Within r2SCAN+rVV10, a-Si33.8Al6.4O24.5N35.2 (remark: a learned potential made the glass) is found to have an isochoric specific heat capacity from harmonic phonons at 100 K of 0.187 J g⁻¹ K⁻¹, an isochoric specific heat capacity from harmonic phonons at 150 K of 0.342 J g⁻¹ K⁻¹, an isochoric specific heat capacity from harmonic phonons at 200 K of 0.483 J g⁻¹ K⁻¹, an isochoric specific heat capacity from harmonic phonons at 250 K of 0.606 J g⁻¹ K⁻¹, an isochoric specific heat capacity from harmonic phonons at 300 K of 0.709 J g⁻¹ K⁻¹ and an isochoric specific heat capacity from harmonic phonons at 400 K of 0.864 J g⁻¹ K⁻¹.

Within r2SCAN+rVV10, amorphous Si71Na19Al10 oxide (remark: a learned potential made the glass; the cells have voids) is found to have an isochoric specific heat capacity from harmonic phonons at 500 K of 0.992 J g⁻¹ K⁻¹ and an isochoric specific heat capacity from harmonic phonons at 600 K of 1.05 J g⁻¹ K⁻¹.

Within r2SCAN+rVV10, a-Ga33.9Sn5.1O61 (remark: a learned potential made the glass) is found to have an isochoric specific heat capacity from harmonic phonons at 500 K of 0.559 J g⁻¹ K⁻¹ and an isochoric specific heat capacity from harmonic phonons at 600 K of 0.579 J g⁻¹ K⁻¹.

amorphous Sb29Te71 was studied in r2SCAN+rVV10 (remark: a learned potential made the glass), where its isochoric specific heat capacity from harmonic phonons at 100 K equals 0.170 J g⁻¹ K⁻¹, its isochoric specific heat capacity from harmonic phonons at 150 K equals 0.184 J g⁻¹ K⁻¹, its isochoric specific heat capacity from harmonic phonons at 200 K equals 0.190 J g⁻¹ K⁻¹, its isochoric specific heat capacity from harmonic phonons at 250 K equals 0.193 J g⁻¹ K⁻¹, its isochoric specific heat capacity from harmonic phonons at 300 K equals 0.194 J g⁻¹ K⁻¹ and its isochoric specific heat capacity from harmonic phonons at 400 K equals 0.196 J g⁻¹ K⁻¹.

a-In26.5W6.2Al3.6O63.7 was studied in r2SCAN+rVV10 (remark: a learned potential made the glass), where its isochoric specific heat capacity from harmonic phonons at 500 K equals 0.421 J g⁻¹ K⁻¹ and its isochoric specific heat capacity from harmonic phonons at 600 K equals 0.435 J g⁻¹ K⁻¹.

amorphous Hf70Ba18Ti12 oxide was studied in r2SCAN+rVV10 (remark: a learned potential made the glass), where its isochoric specific heat capacity from harmonic phonons at 100 K equals 0.132 J g⁻¹ K⁻¹, its isochoric specific heat capacity from harmonic phonons at 150 K equals 0.190 J g⁻¹ K⁻¹, its isochoric specific heat capacity from harmonic phonons at 200 K equals 0.235 J g⁻¹ K⁻¹, its isochoric specific heat capacity from harmonic phonons at 250 K equals 0.269 J g⁻¹ K⁻¹, its isochoric specific heat capacity from harmonic phonons at 300 K equals 0.293 J g⁻¹ K⁻¹ and its isochoric specific heat capacity from harmonic phonons at 400 K equals 0.325 J g⁻¹ K⁻¹.

a-GeAsSe (atomic ratio Ge:As:Se = 26:38:36) was studied in r2SCAN+rVV10 (remark: a learned potential made the glass), where its isochoric specific heat capacity from harmonic phonons at 500 K equals 0.322 J g⁻¹ K⁻¹ and its isochoric specific heat capacity from harmonic phonons at 600 K equals 0.324 J g⁻¹ K⁻¹.

Within r2SCAN+rVV10, a-SbTeSe (atomic ratio Sb:Te:Se = 12:49:39) (remark: a learned potential made the glass) is found to have an isochoric specific heat capacity from harmonic phonons at 100 K of 0.188 J g⁻¹ K⁻¹, an isochoric specific heat capacity from harmonic phonons at 150 K of 0.209 J g⁻¹ K⁻¹, an isochoric specific heat capacity from harmonic phonons at 200 K of 0.218 J g⁻¹ K⁻¹, an isochoric specific heat capacity from harmonic phonons at 250 K of 0.222 J g⁻¹ K⁻¹, an isochoric specific heat capacity from harmonic phonons at 300 K of 0.225 J g⁻¹ K⁻¹ and an isochoric specific heat capacity from harmonic phonons at 400 K of 0.227 J g⁻¹ K⁻¹.